Formula; Space group; System; Theory; Remark; Result
Pd8SnAs2; P-1; -; r²SCAN+D3(BJ)-ATM; -; ΔEf -0.44 eV/atom
T2-MgAl2C2; -; C_i center, in the growth that favours it most; r²SCAN with HSE06 band edges; -; midgap formation energy 3.87 eV
PGaO2S; P4mm; -; SevenNet-l3i5+D3(BJ) (machine-learned potential); -; min. optical phonon freq. at Γ (imag. as negative) -346.5 1/cm
Ni4Pt3; R3; -; r2SCAN; -; "density ρ 15.12 g cm⁻³; E_hull (compound itself excluded from the hull) 49 meV atom⁻¹; cohesive energy Ec 5.16 eV/atom; N(EF) 1.13 per eV per atom"
HfZnGa; P63/mmc; -; r2SCAN; metallic, and in good metals electrons carry most of the heat; "B/G ratio 1.48; longitudinal elastic wave velocity (vl) 4.83 km/s; transverse speed of sound 2.88 km/s; average sound speed v_avg 3.19 km/s; θ_Debye 372 K; κ_min 0.91 W/mK"
BaCa2F7; C2/m; -; r2SCAN; -; "stiffness matrix element C11 112 GPa; stiffness matrix element C12 50.6 GPa; stiffness matrix element C13 29.6 GPa; stiffness matrix element C22 116 GPa; stiffness matrix element C23 48.1 GPa; stiffness matrix element C33 111 GPa"
Y2RhIr; Fm-3m; -; r2SCAN; -; "imaginary part of the interband dielectric function at 0.5 eV 109; imaginary part of the interband dielectric function at 0.75 eV 59; imaginary part of the interband dielectric function at 1 eV 44; imaginary part of the interband dielectric function at 1.25 eV 26; imaginary part of the interband dielectric function at 1.5 eV 18; imaginary part of the interband dielectric function at 2 eV 9.5"
BeSnSb2; I-42d; -; HSE06 with spin–orbit coupling; -; "intrinsic σ/τ along the a axis at 300 K 0.00099 ×10¹⁸ per Ω m s; intrinsic σ/τ along the a axis at 600 K 0.11 ×10¹⁸ per Ω m s; intrinsic σ/τ along the a axis at 900 K 0.75 ×10¹⁸ per Ω m s; σcc/τ at zero doping and T = 300 K 0.00053 ×10¹⁸ per Ω m s; σcc/τ at zero doping and T = 600 K 0.061 ×10¹⁸ per Ω m s; σcc/τ at zero doping and T = 900 K 0.40 ×10¹⁸ per Ω m s"